Calculated properties

formula; space group; case; method; remark; result
chalcopyrite silver aluminium diselenide; -; -; r2SCAN meta-GGA; -; "Fröhlich coupling α of the electrons 0.40; binding of the electrons' large polaron 12.8 meV; Fröhlich coupling α of the holes 0.88; binding of the holes' large polaron 28.0 meV; mean energy of the longitudinal polar phonons 32 meV; electronic permittivity behind the polarons 6.11"
ScAlCO; No. 166; -; r2SCAN meta-GGA; -; "density 3.52 g/cm³; cohesive energy 6.28 eV/atom"
calcium carbodiimide (CaCN2); No. 166; +0.8% biaxial strain in the (0001) plane; GLLB-SC; -; mean electron mass 0.62 m_e
BAs (dopant: Be, doping density: 10^19.1/cm³, growth: 900 °C at anion share 0.5); -; -; r2SCAN; -; "log10 of the holes per cm³ 19.10; acceptor level 0.0464 eV; log10 of the solubility per cm³ 19.52; supersaturation -0.201 eV"
CaMnSn; No. 129; -; r2SCAN meta-GGA; -; "largest atomic moment 4.13 μB; magnetisation 0.00 T; lead of parallel spins over the best other order -219 meV per magnetic atom"
BInP2; P-4m2; -; DFT (PBE); -; elastic Debye temperature 450.7 K
Rb3FeF6; Fm-3m; -; r2SCAN+U; -; "density 3.76 g/cm³; energy above competing phases 18 meV/atom"
EuIr2B2; No. 70; -; r2SCAN meta-GGA; -; "largest atomic moment 6.71 μB; magnetisation 1.07 T; size of the spin polarisation at Fermi level 63 %; lead of parallel spins over the best other order 8 meV per magnetic atom"
Al2SbP; No. 115; -; PET-MAD-S 1.6+D3(BJ) (machine-learned potential); -; "mean lattice thermal conductivity at 300 K 40.54 W/(m K); lattice thermal conductivity across the c axis at 300 K 43.01 W/(m K); lattice thermal conductivity along the c axis at 300 K 35.60 W/(m K); mean lattice thermal conductivity at 300 K with a single isotope of each element 41.59 W/(m K)"
Zr2Ni3Si; P63/mmc; -; the RPA on formation and cohesion (on PBEsol's orbitals); from hcp Zr; formation energy by the RPA -0.63 eV per atom
SrMgIn6; No. 225; -; r2SCAN, from the optical spectrum; -; plasma energy of the free electrons 7.27 eV
crystal of GaAs with zinc doping of 10^18.07 per cm³, thermally annealed at 600 °C following 1000 °C growth at anion share 0.37 under hydrogen at 10^−4 bar; -; -; r2SCAN; -; "log10 of the holes per cm³ 18.01; log10 of the compensating charge per cm³ 12.43; log10 of the solubility per cm³ 20.68; supersaturation -1.31 eV"
Tb8MgO8Cl10; No. 164; -; r2SCAN meta-GGA; 4f moments left out; net moment 0.00 μB/atom
LiScSe2; R-3m; start: r²SCAN; G₀W₀@r2SCAN; -; "least direct gap by G0W0 from r2SCAN 3.57 eV; excess of the least direct gap over the band gap by G0W0 from r2SCAN 0.96 eV"
NiCuAl3; P3m1; -; r2SCAN meta-GGA; -; calculated band gap 0.00 eV
T2-MgAl2C2; No. 164; -; r2SCAN meta-GGA; -; "Fröhlich coupling α of the electrons 0.75; binding of the electrons' large polaron 54.9 meV; Fröhlich coupling α of the holes 1.09; binding of the holes' large polaron 81.1 meV; mean energy of the longitudinal polar phonons 73 meV; electronic permittivity behind the polarons 7.27"